First-principles data

We ran r²SCAN+U on KMnCr2O8 (P-1, #2) and found that its cell volume is 178.8 Å³, its number of formula units Z is 1 and its volume per atom is 14.90 Å³.
When VRuGe (P-6m2, #187) is calculated with DFT (LDA), the cell volume (Z = 1) is 40.37 Å³.